compound & space group & case & theory & result \\
\hline
MgZn & Pmma, orthorhombic & - & DFT (r2SCAN) & λ$_{dip}$ (reflectance) 520 nm; minimum reflectance of the dip 79 % \\
Y$_{2}$Au$_{4}$GaAl$_{3}$ & P$\bar{4}$m2, tetragonal & - & DFT (r2SCAN) & electric field gradient V$_{zz}$ at Y 3.43 ×10²¹ V/m²; Y-site field-gradient asymmetry parameter 0.29; electric field gradient V$_{zz}$ at Ga -1.19 ×10²¹ V/m²; Ga-site field-gradient asymmetry parameter 0.00; unsigned quadrupole coupling constant (QCC) of Ga 4.94 MHz; frequency of the uppermost Ga NQR line 2.47 MHz \\
CsMo3S3 & P63/m & - & HSE06 + spin-orbit coupling & thermoelectric power of the undoped crystal at 300 K with density-of-states scattering -1 μV/K; thermoelectric power of the undoped crystal at 600 K with density-of-states scattering -4 μV/K; thermoelectric power of the undoped crystal at 900 K with density-of-states scattering -5 μV/K \\
half-Heusler ZrNiGe & F-43m & +3% biaxial strain in the (001) plane, other dimensions held & PET-OMat-S (machine-learned potential) & wavenumber of the lowest-lying optical phonon at the Brillouin zone centre (negative if imaginary) 181.5 cm⁻¹ \\